Calculated properties

Within DFT-r2SCAN, Ir2RuB2 in P63/mmc is found to have a volume of the unit cell of 111.8 Å³ and a number of formula units Z of 2.
In4YLa3S12 in Pm was studied in DFT-PBEsol, where its cell volume (20 atoms) equals 448.6 Å³ and its volume per atom equals 22.43 Å³.